Calculated properties

We ran vdW-DF-C09 on CdZn2STe2 [Cm] and found that its unit-cell volume is 330.4 Å³ and its number of formula units Z is 2.